DFT results

At the mBEEF level, Au7Pb (Fm-3m) shows a cell volume (32 atoms) of 582.0 Å³ and a volume per atom of 18.19 Å³.
According to r²SCAN, Al4PBiSb2 (P-4m2) has a conventional cell volume of 220.6 Å³, a number of formula units Z of 1 and a volume per atom of 27.57 Å³.
At the rev-vdW-DF2 level, Li2CN2 (I4/mmm) shows a conventional cell volume (10 atoms) of 117.1 Å³.
At the r²SCAN+rVV10 level, BiScSe (P4/nmm) shows a unit-cell volume (Z = 2) of 151.2 Å³.
According to AM05, TiMn4Mo (F-43m) has a unit cell volume (24 atoms) of 287.5 Å³.
According to DFT-LDA, CuCd2InSe4 (Cm) has a unit-cell volume of 407.9 Å³ and a number of atoms in the cell of 16.
At the PET-OMat-S (machine-learned potential) level, LiZn3Sc8Ni4 (I4/mmm) shows a volume of the unit cell (Z = 2) of 557.8 Å³.
At the GGA-PBE level, PtSBr2 (P-4m2) shows a volume of the conventional unit cell (Z = 4) of 577.1 Å³.
According to r²SCAN, Cs2MnFe3As4 (C222) has a unit cell volume (20 atoms) of 499.2 Å³.
According to r²SCAN, BaIr2GaGe (I4mm) has a unit cell volume of 208.4 Å³, a number of atoms in the cell of 10 and a volume per atom of 20.84 Å³.
According to r²SCAN+SOC, Ta3MoC4 (R-3m) has a volume of the unit cell (hexagonal axes, Z = 3) of 261.9 Å³.
According to PET-OMAD-S+D3(BJ) (machine-learned potential), NaAg3Li4S4 (P-43m) has a unit cell volume (Z = 1) of 200.3 Å³.
At the PET-OMat-S (machine-learned potential) level, AgCuAl2 (Cm) shows a cell volume (Z = 2) of 122.0 Å³.
According to GGA-PBEsol, CaAl2HfO6 (Imm2) has a conventional cell volume of 199.4 Å³, a number of formula units Z of 2 and a volume per atom of 9.972 Å³.
According to MACE-MPA-0 (machine-learned potential), Sc5Bi2Sb2Te (C2/m) has a unit cell volume of 526.2 Å³ and a number of atoms in the cell of 20.
According to r²SCAN, DyCu2Si2 (P4/nmm) has a cell volume (10 atoms) of 154.9 Å³.
At the r²SCAN+rVV10 level, RbN3 (C2/m) shows a unit-cell volume (8 atoms) of 141.7 Å³.
According to r²SCAN, TiAg5Hg (P4/nmm) has a volume of the conventional unit cell (70 atoms) of 1239 Å³.
At the DFT-LDA level, In2AlGaNAs3 (Cm) shows a volume of the unit cell of 337.7 Å³ and a number of formula units Z of 2.
According to r²SCAN, ScAlSiO5 (P-1) has a cell volume (32 atoms) of 333.4 Å³ and a volume per atom of 10.42 Å³.
At the GGA-PBEsol level, Sn2CSi5 (Cmm2) shows a conventional cell volume of 323.3 Å³ and a number of formula units Z of 2.
At the r²SCAN level, KNdP4O12 (C2/c) shows a volume of the unit cell (Z = 4) of 982.8 Å³.
At the r²SCAN level, Ca2Hf7O16 (R-3) shows a cell volume V (hexagonal axes, 75 atoms) of 913.5 Å³.
At the SCAN+rVV10 level, Rb3NbO4 (Imm2) shows a volume of the conventional unit cell (Z = 2) of 363.1 Å³ and a volume per atom of 22.70 Å³.
According to r²SCAN, Ti3PtAu2BN2 (P-3m1) has a unit cell volume (18 atoms) of 219.6 Å³.
At the r²SCAN level, TiCoGe2 (Pbam) shows a cell volume (48 atoms) of 665.3 Å³.
At the SevenNet-l3i5 (machine-learned potential) level, CoNi2CuAl4 (Pmmm) shows a volume of the unit cell of 97.83 Å³ and a number of formula units Z of 1.
At the r²SCAN+U level, double perovskite Dy2NiMnO6 shows a cell volume V (20 atoms) of 216.0 Å³.
According to r²SCAN+rVV10, CoPS3 (C2/m) has a cell volume of 347.9 Å³ and a number of atoms in the cell of 20.
According to GGA-PBE, In4AsSbP2 (Amm2) has a conventional cell volume of 474.3 Å³ and a number of formula units Z of 2.
According to rev-vdW-DF2, LiMoOBrF4 (P1) has a unit cell volume (16 atoms) of 244.2 Å³.
According to r²SCAN, Th5AlSi2 (I4/mcm) has a volume of the conventional unit cell of 865.0 Å³ and a number of formula units Z of 4.